Calculated properties

With r2SCAN+U, we obtain for Sr₂RhMoO₆ (I4/m, #87) a min. optical phonon freq. of 71 cm⁻¹.